HfZrRe2Si2 [Amm2]; SevenNet-0 (machine-learned potential); volume of the conventional unit cell: 580.3 Å³; number of atoms in the cell: 36; volume per atom: 16.12 Å³
SrSnO2 [Cmc2_1]; rVV10; cell volume V (Z = 4): 280.8 Å³
WSi2N4 [R3m]; r²SCAN+rVV10; volume of the unit cell (hexagonal axes, Z = 3): 216.3 Å³
Ni6GeSi2 [P-6]; BEEF-vdW; unit cell volume: 103.9 Å³; number of atoms in the cell: 9
MgCo2O3 [P3m1]; PBE; unit cell volume: 143.4 Å³; number of formula units Z: 2; volume per atom: 11.95 Å³
SmFe2Co3 [P6/mmm]; r²SCAN; cell volume V (6 atoms): 86.64 Å³
Y20Si11Bi [Amm2]; r²SCAN; cell volume V (64 atoms): 1607 Å³; volume per atom: 25.11 Å³
RbK2I3 [P-3m1]; HSE06; cell volume V: 285.5 Å³; number of formula units Z: 1; volume per atom: 47.59 Å³
Zr2AlC [Cmcm]; PBEsol; unit-cell volume: 272.1 Å³; number of formula units Z: 4; volume per atom: 17.01 Å³
InSiS3 [P-31m]; rev-vdW-DF2; cell volume V: 218.5 Å³; number of formula units Z: 2
TaCo2Al3 [P4/mmm]; mBEEF; unit cell volume: 76.52 Å³; number of formula units Z: 1
Sc2Ti2O7 [Fd-3m]; PBEsol (remark: doubtful); unit cell volume (Z = 8): 932.4 Å³
LaPt4Ag [P-6m2]; PBEsol; unit cell volume: 111.5 Å³; number of formula units Z: 1; volume per atom: 18.58 Å³
Na3Ge3Mo2O12 [Ia-3d]; r²SCAN; cell volume (Z = 8): 1902 Å³; volume per atom: 11.89 Å³
UCuAsN [P4/nmm]; r²SCAN; cell volume V (Z = 2): 123.0 Å³
SmCo3P2 [Pmmn]; r²SCAN; volume of the unit cell (36 atoms): 479.9 Å³
SeO2 [Fdd2]; PET-OMAD-S (machine-learned potential); unit cell volume (Z = 8): 333.5 Å³
BiSb2Au3F18 [Immm]; PET-MAD-S 1.6 (machine-learned potential); volume of the unit cell (Z = 2): 1029 Å³
SrPa4O10 [I4/mmm]; r²SCAN; cell volume: 411.3 Å³; number of formula units Z: 2
body-centered cubic lithium; MEAM (force field); volume of the conventional unit cell: 44.07 Å³; number of atoms in the cell: 2
TaNi4Al3 [P4/mmm]; r²SCAN+rVV10; unit-cell volume: 99.44 Å³; number of formula units Z: 1; volume per atom: 12.43 Å³
LaRu2Ga [Cmcm]; r²SCAN; unit cell volume (16 atoms): 319.0 Å³
ZrS (zirconium monosulfide) [P6_3mc]; LDA; unit cell volume: 81.72 Å³; number of formula units Z: 2; volume per atom: 20.43 Å³
TlUSe3 [C2/m]; r²SCAN+rVV10; cell volume V (20 atoms): 620.6 Å³